First-principles data

Crystal, Symmetry, Theory, Result
PtGa₂ IMC, -, DFT-r2SCAN, ΔV/V on formation from the elements -2.71 %; enthalpy of formation -182.4 kJ/mol; decomposition energy (compound minus competing phases) -12.6 kJ/mol
PdRh₂RuLa₆, No. 146, DFT-r2SCAN, convex hull distance ΔE_hull 43 meV per atom; cohesive energy 5.06 eV atom⁻¹; N(EF) 0.53 per eV per atom; unenhanced Sommerfeld coefficient γ 12.5 mJ/(mol K²); density 6.96 g cm⁻³